YScAu$_6$ (space group C2/m, No. 12) | r2SCAN | density of states at the Fermi level with spin-orbit coupling 0.42 per eV per atom
PbZn$_4$S$_4$Te (space group R3m, No. 160) | r2SCAN (remark: without LO-TO splitting) | highest optical phonon frequency at Γ 335 cm^-1
V$_3$MoFe$_2$ (space group P4/mmm, No. 123) | r2SCAN | closest V–Fe contact distance 2.57 Å | closest V–Mo contact distance 2.61 Å
Hf$_4$GeC$_2$ (space group Cmcm, No. 63) | r2SCAN | number of electrons outside the atoms per formula unit 0.04
Cs$_6$BrCl$_5$ (space group C2/m, No. 12) | r2SCAN+rVV10 | calculated min. direct gap 5.18 eV
ZrF4 (space group P21/c), (001) surface, 15.3 Å film | HSE06 | calculated minimum direct band gap 7.082 eV
ordered PbSe$_{0.8}$Te$_{0.2}$ (space group Immm, No. 71) | PBEsol | lowest ω$_{opt}$(Γ) (< 0 if imaginary) 20.97 cm^-1
Ca$_3$SbAs (space group Pmmn, No. 59) | r2SCAN+rVV10 | modulus of elasticity in shear 27.2 GPa | modulus of elasticity 67.5 GPa | Poisson's ratio ν 0.24 | calculated density 3.55 g/cc | hydrostatic bulk modulus 42.4 GPa | universal anisotropy index (5G_V/G$_R$ + K$_V$/K$_R$ − 6) 0.26
Cu2CdGeTe2Se2 (space group C2), Sb on Ge's site | r2SCAN+rVV10 with HSE06 band edges | trap level E$_t$ − E$_v$ (0/+) 0.50 eV | trap depth E$_c$ − E$_t$ (0/+) 0.28 eV
ordered Sn$_{0.5}$Ge$_{0.5}$ (space group Pmma, No. 51) | r2SCAN | density of electronic states g(E) within roughly 0.2 eV on either side of the Fermi level 0.063 states/eV per atom
Y$_4$AsSe$_3$ (space group P6$_3$/mmc, No. 194) | PBEsol | bulk modulus B$_0$ 83 GPa
KPdCmO3 (space group C2/m) | HSE06 | calculated min. direct gap 2.38 eV | calculated band-gap energy (incl. SOC) 2.18 eV